| Crystal | Symmetry | Method | Result |
|---|---|---|---|
| NbBi | I4_1md | LDA | volume of the conventional unit cell 178.6 Å³; number of formula units Z 4 |
| IrGa15Bi8P8 | C2 | r2SCAN+rVV10 | unit cell volume 1588 Å³; number of atoms in the cell 64 |